r²SCAN+U gives LiNiSbO4 [Pmc2_1, orthorhombic] a unit cell volume of 297.9 Å³ and a number of atoms in the cell of 28.

PBEsol gives HfNbC2 [P4/mmm] a volume of the unit cell of 46.39 Å³ and a number of formula units Z of 1.

PET-OMAD-S (machine-learned potential) predicts that the copper silicide Cu2Si [Immm, orthorhombic] has a volume of the conventional unit cell of 71.16 Å³, a number of atoms in the cell of 6 and a volume per atom of 11.86 Å³.

PBEsol predicts that the silver tin selenide Ag2Sn3Se8 [C2/m, monoclinic] has a volume of the conventional unit cell of 656.3 Å³ and a number of atoms in the cell of 26.